First-principles data

## CrP2 [No. 187]
MS2 results
cell volume (3 atoms): 42.59 Å³
volume per atom: 14.20 Å³

## Sr3Sc2Cu2O5Te2 [I4/mmm]
DFT-PBEsol results
unit cell volume (28 atoms): 470.9 Å³
volume per atom: 16.82 Å³

## TaRu [Cmmm]
DFT-r2SCAN results
volume of the conventional unit cell (Z = 4): 125.8 Å³

## Ag14SnZn [No. 38]
DFT-r2SCAN results
unit cell volume: 559.7 Å³
number of formula units Z: 2

## alpha-Sn
DFT (LDA) results
volume of the unit cell (8 atoms): 271.4 Å³

## Ba3CdNb2O9 [No. 164]
DFT-r2SCAN results
unit-cell volume: 218.6 Å³
number of formula units Z: 1

## ErNi2ScO5 [P21/c]
r2SCAN+U results
unit-cell volume: 766.8 Å³
number of formula units Z: 8

## NbW3 [No. 71]
DFT-HSE06 results
volume of the conventional unit cell: 129.7 Å³
number of atoms in the cell: 8

## CaO4Rh2 [No. 91]
DFT-r2SCAN results
volume of the conventional unit cell (28 atoms): 340.8 Å³

## CdNi2O4 [No. 227]
SevenNet-0 (machine-learned potential) results
cell volume V (56 atoms): 650.2 Å³

## LiMo2NaO4 [No. 12]
r2SCAN+U results
conventional cell volume: 175.8 Å³
number of formula units Z: 2

## FeCoAl [P3m1]
DFT-r2SCAN results
cell volume (Z = 2): 69.78 Å³

## BiO6Ru2Sc [No. 12]
MACE-MPA-0 (machine-learned potential) results
unit cell volume (Z = 2): 241.8 Å³

## Mo3Te8W [No. 187]
rev-vdW-DF2 results
conventional cell volume: 304.8 Å³
number of formula units Z: 1
volume per atom: 25.40 Å³

## beta′-LiO12P3Zr2
r2SCAN+rVV10 results
unit cell volume (72 atoms): 974.2 Å³
volume per atom: 13.53 Å³

## AsS2Sb3Se4 [No. 8]
r2SCAN+rVV10+SOC results
conventional cell volume: 511.4 Å³
number of atoms in the cell: 20